First-principles data

Compound & Symmetry & System & Functional & Result \\
\hline
B6Sb & R-3m & in the B6As lattice & DFT-PBEsol & nearest-neighbor distance averaged over all atoms 1.748 Å; mean distance between the antimony site and the 3 closest atoms 2.055 Å \\
La2RuIr3Sb4 & P-4m2 & - & DFT (r2SCAN) & volume per atom 21.8 Å³ per atom \\
ZrTa2N & P4/nmm & - & hybrid DFT (HSE06) & near-Fermi-level density of states (DOS, window half-width ≈ 0.2 eV) 0.489 states/eV per atom \\
Tl2CaThSe4 & P2/m & - & r2SCAN+rVV10 shifted to the HSE06 gap & n(589 nm) nearly ⊥ bc 2.85; refractive index at 589 nm for light polarized along b 2.88; refractive index (589 nm, 4° from c) 3.03 \\
FePt3 & C2/m & - & DFT (r2SCAN) & intraband plasma frequency 4.99 eV; root-mean-square Fermi velocity 4.10 ×10⁵ m/s; electrical resistivity times electron MFP 8.87 ×10⁻¹⁶ Ω m²; minimum unscreened plasma frequency 3.45 eV; largest principal value of ωp 6.99 eV; figure of merit ρλ along the optimal transport axis 4.86 ×10⁻¹⁶ Ω m² \\
Hf3TiSn2C2 & P3m1 & - & DFT (r2SCAN) & N_5d(EF) of Hf in states/(eV·Hf atom) 0.53; N_3d(EF) of Ti in states/(eV·Ti atom) 0.83; N_5s(EF) of Sn in states/(eV·Sn atom) 0.024; N_5p(EF) of Sn in states/(eV·Sn atom) 0.22; N_2p(EF) of C in states/(eV·C atom) 0.060 \\
BaSr2As2 & P-3m1 & Se on As's site, in the growth that favours it most & r2SCAN+rVV10 with HSE06 band edges & formation energy (EF = Eg/2) 0.21 eV \\
tetragonal CuInSe2(110) covered by cubic perovskite KMgH3(110) & - & - & r2SCAN+rVV10 with HSE06 band edges & valence band offset of the film with respect to the substrate -2.20 eV; conduction band offset of the film with respect to the substrate 0.679 eV \\
BaLaAlO4 & P212121 & - & DFT (r2SCAN) & √⟨u²⟩ per Cartesian component for Ba at 0 K 0.037 Å; √⟨u²⟩ per Cartesian component for La at 0 K 0.033 Å; √⟨u²⟩ per Cartesian component for Al at 0 K 0.043 Å; √⟨u²⟩ per Cartesian component for O at 0 K 0.062 Å \\
CsTmZnTe3 & Cmcm & Tm-site Zr (Zr(Tm)), Δμ at the growth limit of lowest defect ΔHf & r2SCAN+rVV10 with HSE06 band edges & formation energy (EF = Eg/2) 0.29 eV \\
BiFe2GaO6 & C2/c & - & r2SCAN+U & occupation n_6s per Bi atom 1.8; VBM-referenced center of mass of the occupied Bi 6s partial DOS -8.62 eV; occupation n_6p per Bi atom 1.2; VBM-referenced center of mass of the occupied Bi 6p partial DOS -3.85 eV; occupation n_3d per Fe atom 5.7; VBM-referenced center of mass of the occupied Fe 3d partial DOS -5.35 eV \\
Mn2AlCr3S8 & R-3m & - & r2SCAN and HSE06 & high-frequency dielectric constant 6.89; ionic dielectric constant 3.13; refractive index 2.62; birefringence Δn 0.079; reflectance in the transparent region below the gap 0.201; electronic part of the polarisability (αel) 40.9 Å³ per formula unit \\